Computed values

Task: estimate the r²SCAN result for SiC₂N₄ in No. 224 (external pressure of 4 GPa).
Answer: volume 20.2 Å³/atom

Q: What does r2SCAN+SOC give for AlNbSc₂C in No. 123?
A: The volume is 17.1 Å³/atom.

Task: estimate the WC result for Ge₂ZrSnO₆ in No. 123.
Answer: volume 13.5 Å³/atom

Q: What does r²SCAN give for SnBi₂CaO₆ in No. 146?
A: The volume is 14.8 Å³/atom.